Computed values

crystal	symmetry	functional	average volume per atom [A^3/atom]
Na2MnI2Br2	Cmmm	r²SCAN+U	31.6